Calculated properties

r²SCAN+rVV10 run on BaAcON [Pca21] finished: distance between the nearest actinium and oxygen atoms = 2.50 Å, distance between the nearest actinium and nitrogen atoms = 2.54 Å, distance between the nearest barium and oxygen atoms = 2.63 Å
r²SCAN run on La6HfO12 [R-3] finished: distance between the nearest hafnium and oxygen atoms = 2.12 Å, distance between the nearest lanthanum and oxygen atoms = 2.37 Å